Compound; Symmetry; Case; Functional; Result
Ti3AuN; Cmcm; -; r²SCAN; "hull distance 39 meV atom⁻¹; cohesive energy per atom 5.55 eV per atom; total density of states (TDOS) at EF 0.70 per eV per atom; γ_bare 8.25 mJ/(mol K²); ρ_calc 8.35 g/cm^3; SOC-corrected formation energy -1.122 eV per atom"
trigonal Hf2MoC3; P-3m1; -; r²SCAN; "hull distance 79 meV atom⁻¹; cohesive energy per atom 7.58 eV per atom; total density of states (TDOS) at EF 0.21 per eV per atom; γ_bare 3.00 mJ/(mol K²); ρ_calc 11.6 g/cm^3; SOC-corrected formation energy -0.708 eV per atom"
Co2B; I4/mcm; (100) surface, 4.9 Å film; PBEsol+DMFT; Sommerfeld constant 53.04 mJ/(mol K²)
tetragonal UCoC2; P4/nmm; -; r²SCAN, harmonic; "edge wavenumber ratio ν_high/ν_low for the first gap in the r2SCAN lattice vibration spectrum (1 in the absence of a gap) 1.19; zero-point vibrational energy (ZPVE) from the r2SCAN meta-GGA 65.3 meV atom⁻¹; entropy of lattice vibrations at 298 K at the r2SCAN level 83.2 J/(mol K)"
Fe4Pt5; I4/mmm; -; r²SCAN; "hull distance 82 meV atom⁻¹; cohesive energy per atom 5.48 eV per atom; total density of states (TDOS) at EF 0.77 per eV per atom; γ_bare 16.38 mJ/(mol K²); ρ_calc 15.57 g/cm^3; SOC-corrected formation energy -0.234 eV per atom"
orthorhombic AlVO4; Cmcm; -; r²SCAN; "lowest optical-branch frequency at the BZ center (negative for an imaginary mode) 187.0 1/cm; mean coefficient of linear thermal expansion at room temperature 5.499 10⁻⁶/K; overall Grueneisen parameter (T = 300 K) 0.746; molar heat capacity at constant pressure and 300 K 101.34 J/(mol K); S_298.15 81.30 J/(mol K)"
orthorhombic TaTi2Fe3Co3Si3; Imm2; -; PBEsol+DMFT; Sommerfeld constant 80.36 mJ/(mol K²)
monoclinic Tl2AgNpCl8; P2/m; -; r²SCAN+rVV10; "hull distance 92 meV atom⁻¹; cohesive energy per atom 3.37 eV per atom; total density of states (TDOS) at EF 0.13 per eV per atom; γ_bare 3.7 mJ/(mol K²); ρ_calc 4.78 g/cm^3; SOC-corrected formation energy -1.395 eV per atom"
rhombohedral Ca3Al2(SeO3)6; R-3c; -; r²SCAN; "CV,m at 50 K 81 J/(mol K); CV,m at 100 K 226 J/(mol K); CV,m at 200 K 423 J/(mol K); CV,m at 298 K 534 J/(mol K); CV,m at 600 K 661 J/(mol K); CV,m at 1000 K 699 J/(mol K)"
Au2Pb; -; -; r²SCAN; "relative volume of formation -2.11 %; formation energy -17.88 kJ/mol; energy above the convex hull of competing phases -6.06 kJ/mol; Young's modulus 58.300 GPa; inverse volume compressibility 92.9 GPa; shear modulus G 20.9 GPa"
orthorhombic NiPt2; Pnma; -; r²SCAN+DMFT at 600 K with a fixed double counting; "magnetic-ion PDOS normalized to the total DOS at the poorer DMFT gap edge (0 when the gap is absent or determined by a wide band) 0.00 %; electronic heat capacity coefficient by DMFT 16.5 mJ/(mol K²)"
HfZrOsCo; F-43m; -; PBEsol+DMFT; Sommerfeld constant 20.752 mJ/(mol K²)